Laboratory data

In the laboratory, LaOs4As12 (Im-3, filled skutterudite) shows a Sommerfeld coefficient of 49 mJ/(mol K²).